Compound; Space group; Functional; Result; measured
La5Se6; C2/m; r2SCAN+rVV10; "formation energy relative to the convex hull 38 meV/atom; cohesive energy 5.67 eV atom⁻¹; N(EF) 0.49 per eV per atom; γ_bare 12.8 mJ/(mol K²); ρ 5.81 g/cm3"; -
La2Au3Si; Pmm2; r2SCAN; "formation energy relative to the convex hull 28 meV/atom; cohesive energy 4.68 eV atom⁻¹; N(EF) 0.65 per eV per atom; γ_bare 9.12 mJ/(mol K²); ρ 10.38 g/cm3; spin-orbit-corrected formation energy per atom -0.913 eV atom⁻¹"; -
BaMg5In7; Imm2; r2SCAN; "formation energy relative to the convex hull 38 meV/atom; cohesive energy 2.35 eV atom⁻¹; N(EF) 0.36 per eV per atom; γ_bare 11.2 mJ/(mol K²); ρ 5.35 g/cm3"; -
ErMo6Se8; R-3; r2SCAN; "formation energy relative to the convex hull 22 meV/atom; N(EF) 0.50 per eV per atom; γ_bare 17.5 mJ/(mol K²); ρ 7.45 g/cm3"; -
ZrCrSi; I4/mmm; r2SCAN; "formation energy relative to the convex hull 15 meV/atom; cohesive energy 5.26 eV atom⁻¹; N(EF) 0.44 per eV per atom; γ_bare 3.12 mJ/(mol K²); ρ 5.73 g/cm3"; -
Mg3Ir; P63cm; r2SCAN; "formation energy relative to the convex hull 0.0 meV/atom; cohesive energy 3.41 eV atom⁻¹; N(EF) 0.34 per eV per atom; γ_bare 3.24 mJ/(mol K²); ρ 6.02 g/cm3; spin-orbit-corrected formation energy per atom -0.334 eV atom⁻¹"; -
MoRh4Pt4; I4/mmm; r2SCAN; "formation energy relative to the convex hull 9 meV/atom; cohesive energy 5.77 eV atom⁻¹; N(EF) 0.93 per eV per atom; γ_bare 19.71 mJ/(mol K²); ρ 16.36 g/cm3; spin-orbit-corrected formation energy per atom -0.194 eV atom⁻¹"; -
TiSiAs; P4/nmm; r2SCAN; "formation energy relative to the convex hull 50 meV/atom; cohesive energy 4.73 eV atom⁻¹; N(EF) 0.35 per eV per atom; γ_bare 2.52 mJ/(mol K²); ρ 5.32 g/cm3"; -
Sr2Pt2Zn3; C2/m; r2SCAN; "formation energy relative to the convex hull 17 meV/atom; cohesive energy 3.44 eV atom⁻¹; N(EF) 0.40 per eV per atom; γ_bare 6.58 mJ/(mol K²); ρ 8.34 g/cm3; spin-orbit-corrected formation energy per atom -0.655 eV atom⁻¹"; -
Zr2Ru5B2P; P4/mbm; r2SCAN; "formation energy relative to the convex hull 0.0 meV/atom; cohesive energy 6.60 eV atom⁻¹; N(EF) 0.35 per eV per atom; γ_bare 8.1 mJ/(mol K²); ρ 9.50 g/cm3"; -
Sr3Rh4Zn4; I-43m; r2SCAN; "formation energy relative to the convex hull 0.0 meV/atom; cohesive energy 3.44 eV atom⁻¹; N(EF) 0.09 per eV per atom; γ_bare 2.4 mJ/(mol K²); ρ 6.71 g/cm3"; -
La3Cu2Al2; Immm; r2SCAN; "formation energy relative to the convex hull 79 meV/atom; cohesive energy 4.09 eV atom⁻¹; N(EF) 0.70 per eV per atom; γ_bare 11.55 mJ/(mol K²); ρ 5.69 g/cm3"; -
BaLa2Se3; P-3m1; r2SCAN+rVV10; "formation energy relative to the convex hull 17 meV/atom; cohesive energy 5.43 eV atom⁻¹; N(EF) 0.41 per eV per atom; γ_bare 5.76 mJ/(mol K²); ρ 5.96 g/cm3"; -
YPd2B; P6222; r2SCAN; "formation energy relative to the convex hull 66 meV/atom; cohesive energy 5.38 eV atom⁻¹; N(EF) 0.21 per eV per atom; γ_bare 2.00 mJ/(mol K²); ρ 8.02 g/cm3"; -
La2NiPt6Ge; C2/m; r2SCAN; "formation energy relative to the convex hull 86 meV/atom; cohesive energy 5.89 eV atom⁻¹; N(EF) 0.40 per eV per atom; γ_bare 9.3 mJ/(mol K²); ρ 13.16 g/cm3; spin-orbit-corrected formation energy per atom -0.808 eV atom⁻¹"; -
CaIr2Zn4; I4/mmm; r2SCAN; "formation energy relative to the convex hull 61 meV/atom; cohesive energy 3.51 eV atom⁻¹; N(EF) 0.51 per eV per atom; γ_bare 8.33 mJ/(mol K²); ρ 10.42 g/cm3; spin-orbit-corrected formation energy per atom -0.337 eV atom⁻¹"; -
Ag3Zn4Al4; P-1; r2SCAN; "formation energy relative to the convex hull 59 meV/atom; cohesive energy 2.60 eV atom⁻¹; N(EF) 0.29 per eV per atom; γ_bare 7.4 mJ/(mol K²); ρ 6.64 g/cm3"; -
Sc6Bi2SbSe3; C2/m; r2SCAN; "formation energy relative to the convex hull 49 meV/atom; cohesive energy 4.58 eV atom⁻¹; N(EF) 0.51 per eV per atom; γ_bare 14.5 mJ/(mol K²); ρ 6.21 g/cm3; spin-orbit-corrected formation energy per atom -1.336 eV atom⁻¹"; -
ScHfNiIr; F-43m; r2SCAN; "formation energy relative to the convex hull 24 meV/atom; cohesive energy 6.33 eV atom⁻¹; N(EF) 0.65 per eV per atom; γ_bare 6.16 mJ/(mol K²); ρ 11.95 g/cm3; spin-orbit-corrected formation energy per atom -0.792 eV atom⁻¹"; -
LaNiSnSi; Cmcm; r2SCAN; "formation energy relative to the convex hull 2 meV/atom; cohesive energy 4.89 eV atom⁻¹; N(EF) 0.42 per eV per atom; γ_bare 3.92 mJ/(mol K²); ρ 6.87 g/cm3; spin-orbit-corrected formation energy per atom -0.768 eV atom⁻¹"; -
GdSn3; Pm-3m; r2SCAN; "formation energy relative to the convex hull 46 meV/atom; cohesive energy 3.87 eV atom⁻¹; N(EF) 0.58 per eV per atom; γ_bare 5.48 mJ/(mol K²); ρ 8.19 g/cm3; spin-orbit-corrected formation energy per atom -0.419 eV atom⁻¹"; formation enthalpy = -49.65 kcal/mol (AuCu3 type)
SrPtZn2Ge; Imm2; r2SCAN; "formation energy relative to the convex hull 113 meV/atom; cohesive energy 3.41 eV atom⁻¹; N(EF) 0.48 per eV per atom; γ_bare 5.70 mJ/(mol K²); ρ 8.18 g/cm3; spin-orbit-corrected formation energy per atom -0.539 eV atom⁻¹"; -
VCrCoIr; Pmmm; r2SCAN; "formation energy relative to the convex hull 128 meV/atom; cohesive energy 5.18 eV atom⁻¹; N(EF) 0.68 per eV per atom; γ_bare 6.44 mJ/(mol K²); ρ 11.4 g/cm3; spin-orbit-corrected formation energy per atom -0.177 eV atom⁻¹"; -
YRuGeSi; P21/m; r2SCAN; "formation energy relative to the convex hull 0.0 meV/atom; cohesive energy 5.62 eV atom⁻¹; N(EF) 0.33 per eV per atom; γ_bare 3.12 mJ/(mol K²); ρ 6.61 g/cm3"; -